Calculated properties

formula & symmetry & theory & remark & result \\
\hline
Co$_{2}$Si$_{5}$O$_{12}$ & I$\bar{4}$ & r²SCAN+U & - & magnetic moment per formula unit 0.00 μB \\
MnRhCoAl & P4$_{2}$/mmc & r2SCAN & another spin order may be lower & total spin moment 4.26 μB/formula unit \\
filled skutterudite CaFe$_{4}$As$_{12}$ & - & r2SCAN & - & net magnetic moment 1.91 μB per formula unit \\
AgAs$_{2}$ & P2$_{1}$/c & r2SCAN & - & net moment 0.00 μB/formula unit \\